crystal & space group & system & functional & remark & result \\
\hline
W9C4 & R32 & - & DFT (r2SCAN) & - & nearest neighbours (W–C) 2.09 Å \\
BeNaSb & P6_3/mmc & - & hybrid DFT (HSE06) & - & theoretical band gap 1.48 eV \\
Sr2Mg2HfScPt4 & C222 & - & DFT (LDA) & - & density of states within about 0.2 eV of the Fermi level 0.454 states/eV per atom \\
Mg2HgTe3 & Cc & - & r2SCAN+rVV10 & - & elastic constant (C11) 60.6 GPa; elastic constant (C12) 30.7 GPa; elastic constant (C13) 27.4 GPa; elastic constant (C22) 60.7 GPa; elastic constant (C23) 27.5 GPa; elastic constant (C33) 65.3 GPa \\
MoWTaP3 & Cm & - & PET-MAD-S 1.6 (machine-learned potential) & - & formation energy -0.68 eV per atom \\
ZnCuPtSr & R3m & +2.4% uniaxial strain along [1-100] & DFT (PBEsol) & - & theoretical band gap 0.00 eV \\
AlNiPt2 & P4/mmm & - & hybrid DFT (HSE06) & doubtful & highest zone-centre vibration of the computed cell 279.8 cm⁻¹ \\
C24H40O6 & P-1 & - & r2SCAN+rVV10 shifted to the HSE06 gap & - & onset of direct absorption at 1 per μm 5.89 eV; theoretical onset above band gap 0.10 eV; onset of direct absorption at 10 per μm 6.34 eV; direct absorption at 589 nm 0.00 per μm; efficiency of an ideal solar cell 0.5 μm thick by direct absorption 0.0 % \\
lanthanum(III) tungstate (La2W3O12) & C2/c & - & DFT (r2SCAN) & - & isochoric specific heat at 298 K 0.312 J/(g K) \\
Zn3Sc3O & Fd-3m & - & DFT (r2SCAN) & - & magnetic moment 0.00 μB per atom \\
gillardite (H6Cu3NiO6Cl2) & - & - & DFT (PBEsol) & - & density of states within about 0.4 eV of the Fermi level 0.296 states/eV per atom; spin polarisation near the Fermi level 19.81 %; largest spin moment on one atom 1.359 μB \\
Pr3InO & Pm-3m & - & DFT (r2SCAN) & - & electrons per atom (filled shells, Pr 5d) 2.1; band centre from the Fermi level (filled shells, Pr 5d) -1.99 eV; electrons per atom (filled shells, In 5s) 1.2; band centre from the Fermi level (filled shells, In 5s) -5.66 eV; electrons per atom (filled shells, In 5p) 2.3; band centre from the Fermi level (filled shells, In 5p) -1.70 eV \\
HgAgCl & Pmn2_1 & - & DFT (r2SCAN) & - & r2SCAN gap without the coupling 0.30 eV \\
AgScO2(01-12) (R-3m)/AlSb(110) (F-43m) heterointerface & - & - & r2SCAN+rVV10 with HSE06 band edges & - & valence offset (film less substrate) -1.92 eV; conduction offset (film less substrate) 0.05 eV \\
MgZrPt & Pnma & - & DFT (r2SCAN) & - & interband ε2 (3 eV) 12; interband ε2 (5 eV) 9.2 \\
PbNaP3O9 & P-1 & - & DFT (r2SCAN) & - & electron mass (at 16° from c) 1.1 m_e; electron mass (at 14° from the normal to the bc plane) 2.1 m_e; electron mass (at 16° from the normal to the ac plane) 4.6 m_e \\
CrFe2Ni6 & Fmmm & - & DFT (r2SCAN) & - & shear modulus 93.0 GPa; Young's modulus 240 GPa; Poisson ratio 0.29; density 8.63 g/cm³; hydrostatic bulk modulus 189 GPa; universal anisotropy index 1.1 \\
InSn2Te3 & P-3m1 & (10-13) surface & r2SCAN+rVV10 & - & work function 4.31 eV \\
film of Sn(110) (I4_1/amd) on HfN(100) (Fm-3m) & - & - & r2SCAN+rVV10 & - & work of separation 1.60 J/m²; shortest distance across 2.72 Å; contact potential 2.34 eV \\
Im-3 IrP3(100) on I4/mmm K2MgH4(001) & - & - & r2SCAN+rVV10 with HSE06 band edges & - & valence offset (film less substrate) 1.86 eV; conduction offset (film less substrate) -2.05 eV \\
manganese(II) carbodiimide (MnCN2) & P6_3/mmc & - & G0W0+BSE & not the ground state & binding energy of the lowest direct exciton 0.513 eV; refractive index at 589 nm with excitons 2.031 \\
BeIr2Ti & Fm-3m & - & hybrid DFT (HSE06) & - & theoretical least direct gap 0.43 eV; theoretical band gap with spin-orbit coupling 0.26 eV; theoretical least direct gap with spin-orbit coupling 0.35 eV \\
film of Cu3Al(001) (Pmmn) on YPt3(100) (Pm-3m), fit 3 & - & - & r2SCAN+rVV10 & - & work of separation 3.82 J/m²; shortest distance across 2.32 Å; contact potential -0.853 eV \\
Mo5B2As & I4/mcm & - & DFT (r2SCAN) & - & interband ε2 (3 eV) 13; interband ε2 (5 eV) 14 \\
Mg3NpZr2N6 & C2/m & - & DFT (r2SCAN) & - & formation energy -1.47 eV per atom \\
Sr3In6Sn5 & Pmmn & - & DFT (r2SCAN) & - & mean Bader charge (Sr) 1.40 e; mean Bader charge (In) -0.18 e; mean Bader charge (Sn) -0.63 e \\
NiAsF & P2_1 & - & DFT (r2SCAN) & - & bulk over shear modulus 2.37; longitudinal sound speed 5.06 km/s; transverse sound speed 2.63 km/s; mean sound speed 2.94 km/s; Debye temperature 360 K; minimum lattice thermal conductivity 0.97 W/(m K) \\
Al2GaSb3 & Pmn2_1 & - & revTPSS & - & theoretical smallest direct gap 1.085 eV \\
silicon(IV) iodide (SiI4) & I-42m & - & DFT (LDA) & without LO-TO splitting & highest zone-center phonon 387 cm⁻¹ \\
Ba2NF & I41/amd & - & r2SCAN shifted to the HSE06 gap & - & theoretical onset above band gap 0.06 eV; onset of direct absorption at 10 per μm 2.10 eV; direct absorption at 589 nm 10 per μm; efficiency of an ideal solar cell 0.5 μm thick by direct absorption 30.6 % \\
K2BaHgSb2 & Pmc21 & - & r2SCAN+rVV10 & - & mean Bader basin volume (K) 24.1 Å³; mean Bader basin volume (Ba) 29.4 Å³; mean Bader basin volume (Hg) 32.2 Å³; mean Bader basin volume (Sb) 50.3 Å³ \\
γ-Ge3N4 & Fd-3m & electrons & r2SCAN + spin-orbit coupling & - & Seebeck coefficient at 600 K (doping 1e+18 per cm³) -571 μV/K; Seebeck coefficient at 600 K (doping 1e+19 per cm³) -374 μV/K; Seebeck coefficient at 600 K (doping 1e+20 per cm³) -190 μV/K; Seebeck coefficient at 600 K (doping 1e+21 per cm³) -57 μV/K \\